Compound  Symmetry  Functional  m*_DOS (electrons) [m_e]  Electron effective density of states (Nc) at 300 K [cm⁻³]  Energy distance from the lowest conduction band to the next [eV]  mh* [m_e]  Density-of-states mass md* for holes [m_e]  NV (300 K) [cm⁻³]
C₃H₅F₆FeN₄O₃P  P1̄, triclinic  r2SCAN+rVV10  20  2.3e+21  0.00  19  16  1.7e+21